Computed values

WC run on tetragonal RbAgMg2Sb2 (space group P4mm) (remark: doubtful: it includes the strain energy of another functional's geometry) finished: energy of mixing from RbMgSb and AgMgSb in the P4/nmm structure = 53.57 meV/atom